We ran GGA-PBE on TaMo3 (R-3m, No. 166) and found that its cell volume V (hexagonal axes) is 196.7 Å³ and its number of atoms in the cell is 12.
When Na4BeAs2 (R-3m, No. 166) is calculated with r2SCAN meta-GGA, the cell volume V (hexagonal axes, 21 atoms) is 525.7 Å³.
When K2CoPt2S4 (Fmmm, No. 69) is calculated with HSE06 hybrid DFT, the cell volume V is 857.5 Å³ and the number of formula units Z is 4.
We ran r2SCAN meta-GGA on Pb2CdS3 (Immm, No. 71) and found that its cell volume V is 294.3 Å³ and its number of formula units Z is 2.
We ran r2SCAN+rVV10 on Bi2VTe4 (R-3m) and found that its cell volume V (hexagonal axes, Z = 3) is 663.6 Å³.
We ran WC on KLiS (P4/nmm, No. 129) and found that its cell volume V (6 atoms) is 127.9 Å³.
We ran MEAM (force field) on hcp Ir (P6_3/mmc, No. 194) and found that its cell volume V is 28.34 Å³, its number of atoms in the cell is 2 and its volume per atom is 14.17 Å³.
When BaMgAl2Si (Imm2, No. 44) is calculated with r2SCAN meta-GGA, the cell volume V is 236.9 Å³ and the number of formula units Z is 2.
When Li2CaGeO4 (I-42m, No. 121) is calculated with MACE-MPA-0 (machine-learned potential), the cell volume V (16 atoms) is 182.7 Å³ and the volume per atom is 11.42 Å³.
When Pt5S4 (P2_1/c, No. 14) is calculated with r2SCAN+rVV10, the cell volume V (18 atoms) is 300.1 Å³.
We ran r2SCAN meta-GGA on Cu2InGaO4 (P-3m1) and found that its cell volume V is 98.12 Å³, its number of atoms in the cell is 8 and its volume per atom is 12.27 Å³.
When Ag6Si (R-3m, No. 166) is calculated with GFN1-xTB (tight binding), the cell volume V (hexagonal axes, Z = 3) is 387.9 Å³.
We ran GGA-PBE on Rb2SnBr3Cl3 (Fmm2) and found that its cell volume V (Z = 4) is 1242 Å³.
When o-ScRuSi is calculated with r2SCAN meta-GGA, the cell volume V is 191.4 Å³, the number of atoms in the cell is 12 and the volume per atom is 15.95 Å³.
We ran r2SCAN meta-GGA on Mn3Sn (P6_3/mmc, No. 194) (remark: doubtful) and found that its cell volume V is 131.9 Å³ and its number of atoms in the cell is 8.
When NbBrCl4 (P-1) is calculated with r2SCAN+rVV10, the cell volume V is 323.9 Å³, the number of formula units Z is 2 and the volume per atom is 26.99 Å³.
We ran r2SCAN meta-GGA on Ti3Sn2O10 (Cmm2, No. 35) and found that its cell volume V (60 atoms) is 664.8 Å³ and its volume per atom is 11.08 Å³.
When RhPtAgAl (F-43m, No. 216) is calculated with r2SCAN+SOC, the cell volume V (Z = 4) is 241.2 Å³.
When YCdZn2P3 (Cmc21) is calculated with r2SCAN+rVV10, the cell volume V is 568.7 Å³ and the number of atoms in the cell is 28.
We ran MACE-MPA-0 (machine-learned potential) on Al3In2GaP4As2 (Cm, No. 8) and found that its cell volume V is 562.4 Å³, its number of atoms in the cell is 24 and its volume per atom is 23.43 Å³.
We ran r2SCAN meta-GGA on rock-salt ZnO (Fm-3m) and found that its cell volume V is 77.68 Å³ and its number of formula units Z is 4.
When Sr2NiRuO6 (Fm-3m) is calculated with r2SCAN meta-GGA, the cell volume V (Z = 4) is 472.4 Å³.
We ran GGA-PBE on CuCr4AlTe8 (F-43m, No. 216) and found that its cell volume V (56 atoms) is 1472 Å³ and its volume per atom is 26.29 Å³.
When LiCdBO3 (P-1, No. 2) is calculated with MACE-MPA-0+D3(BJ) (machine-learned potential), the cell volume V is 135.0 Å³ and the number of formula units Z is 2.
We ran r2SCAN+rVV10 on ScRuPtSn (I-4m2, No. 119) and found that its cell volume V (8 atoms) is 133.4 Å³ and its volume per atom is 16.67 Å³.
We ran r2SCAN meta-GGA on LiCu2F6 (P4_2/mnm, No. 136) and found that its cell volume V (Z = 2) is 188.6 Å³ and its volume per atom is 10.48 Å³.
We ran PET-OMat-S (machine-learned potential) on Sc3Ir3Co3AlIn2 (Imm2, No. 44) and found that its cell volume V is 373.2 Å³ and its number of atoms in the cell is 24.
We ran r2SCAN meta-GGA on Sr5As2O2 (Pbam, No. 55) and found that its cell volume V is 458.6 Å³, its number of atoms in the cell is 18 and its volume per atom is 25.48 Å³.
When Tl5PuTe4 (C2/m, No. 12) is calculated with r2SCAN+rVV10, the cell volume V (20 atoms) is 694.8 Å³.
We ran GGA-PBE on YFe6Co6 (Immm, No. 71) and found that its cell volume V is 327.9 Å³ and its number of atoms in the cell is 26.
When Ca8BiMo15O32 (C2/m, No. 12) is calculated with r2SCAN+U, the cell volume V is 1467 Å³ and the number of formula units Z is 2.
When SnSi9 (R3m, No. 160) is calculated with MACE-MPA-0 (machine-learned potential), the cell volume V (hexagonal axes) is 655.1 Å³, the number of formula units Z is 3 and the volume per atom is 21.84 Å³.